Calculated properties

When scheelite LuNbO4 [I41/a] is calculated with r²SCAN, the pressure shift rate of the highest-frequency vibrational mode is 1.8 cm-1/GPa, the Grueneisen coefficient of the highest-lying vibrational mode is 0.34, the lowest mode Grüneisen constant from 50 cm-1 upwards is -1.6 and the bulk modulus is 150 GPa.
When a two-dimensional crystal of C1 Ge1 In1 V1 [No. 160] (3 ML) is calculated with rev-vdW-DF2, the energy of cleavage is 0.50 J m-2.
We ran r2SCAN+rVV10 on the terbium cobalt iodide Tb7CoI12 [No. 148] and found that its G is 14.5 GPa, its elastic modulus is 35.7 GPa, its Poisson ratio (ν) is 0.23, its crystallographic density Dx is 6.15 g/cm³, its B is 21.7 GPa and its universal anisotropy is 0.23.
We ran r2SCAN+rVV10 on the Ba-In-Bi compound BaIn3Bi4 [No. 12] and found that its main component Vzz of the EFG tensor at Ba is -3.36 ×10²¹ V/m², its EFG asymmetry parameter η at the Ba site is 0.45, its Ba quadrupolar coupling magnitude is 19.2 MHz and its highest NQR transition frequency for Ba is 9.91 MHz.
We ran r²SCAN on ScMg2 [I4/mmm] and found that its real permittivity ε′ at 633 nm is -4.3 and its imaginary relative permittivity (2nk) at 633 nm is 14.
When double perovskite Ba2ZnUO6 is calculated with r2SCAN + SOC, the S_undoped(900 K) with DOS scattering is 958 uV/K.
We ran r²SCAN on the Mg-Zr-Mn compound MgZrMn4 [No. 216] (remark: without LO-TO splitting) and found that its maximum zone-center phonon frequency (no LO-TO splitting) is 315 cm-1.
We ran r²SCAN on the gadolinium copper manganese germanide GdCuMnGe2 [No. 119] (under biaxial strain of -3.6% in the (100) plane, other dimensions fixed) and found that its lowest zone-center optical phonon frequency (negative if imaginary) is 100.5 cm-1.
We ran r²SCAN on the sodium chromium fluoride Na6CrF12 [No. 2] and found that its K0 is 25 GPa.
When the Sr-Ga-Sn compound Sr5Ga2Sn [No. 140] is calculated with r²SCAN, the Sr-4d N(EF) per eV per Sr atom is 0.44, the Ga-4s N(EF) per eV per Ga atom is 0.008, the Ga-4p N(EF) per eV per Ga atom is 0.64, the Sn-5s N(EF) per eV per Sn atom is 0.006 and the Sn-5p N(EF) per eV per Sn atom is 0.34.
When tetragonal BaWO4 (I41/a starting geometry) is calculated with r²SCAN, the V/N is 16.9 A^3/atom.
When the (100) surface of HfRh4Zn3 [P4/mmm] (ending in HfRh2Zn over Rh2Zn2) is calculated with r²SCAN, the WF is 4.49 eV.